Computed values

Al2IrBa in R3m, rhombohedral / r²SCAN / nearest-neighbour Ir–Al distance: 2.53 Å / nearest-neighbour Ba–Ir distance: 3.25 Å